Computed values

Task: estimate the r2SCANh result for antifluorite SnCa₂.
Answer: volume of the conventional unit cell 429.4 Å³ and number of formula units Z 4

Task: estimate the PET-MAD-S 1.6 (machine-learned potential) result for Ge5SSe2Te2 [Cm].
Answer: volume of the conventional unit cell 500.3 Å³, number of formula units Z 2 and volume per atom 25.01 Å³

Task: estimate the r2SCAN+rVV10 result for orthorhombic ZnNa₂S₂ [No. 72].
Answer: volume of the conventional unit cell (Z = 4) 410.0 Å³

Task: estimate the PBE result for tetragonal CuMo [No. 123].
Answer: volume of the conventional unit cell 28.13 Å³, number of atoms in the cell 2 and volume per atom 14.06 Å³

Q: What does SevenNet-l3i5+D3(BJ) (machine-learned potential) give for α-KrF₂ [No. 139]?
A: The volume of the conventional unit cell is 120.0 Å³, the number of atoms in the cell is 6 and the volume per atom is 20.00 Å³.

Q: What does r2SCAN give for orthorhombic CoRu₂Ta [No. 25]?
A: The volume of the conventional unit cell (8 atoms) is 109.0 Å³.

Task: estimate the r2SCAN result for TiMoN [C2].
Answer: volume of the conventional unit cell (24 atoms) 287.9 Å³

Task: estimate the PBEsol result for Ti2GeNi3 [C2].
Answer: volume of the conventional unit cell 150.6 Å³, number of atoms in the cell 12 and volume per atom 12.55 Å³

Q: What does HSE06 give for rhombohedral NbAg₆SbSe₆Te₂ [No. 160]?
A: The volume of the conventional unit cell (hexagonal axes) is 1662 Å³ and the number of formula units Z is 3.

Q: What does rev-vdW-DF2 give for monoclinic ordered TiSe₀.₇₅Te₁.₂₅ [No. 8]?
A: The volume of the conventional unit cell is 599.4 Å³, the number of atoms in the cell is 24 and the volume per atom is 24.98 Å³.

Task: estimate the PBE result for DyPt2AlSi [P4/nmm].
Answer: volume of the conventional unit cell 179.3 Å³ and number of atoms in the cell 10

Q: What does r2SCAN give for orthorhombic NiTbSi₂ [No. 63]?
A: The volume of the conventional unit cell is 258.7 Å³ and the number of atoms in the cell is 16.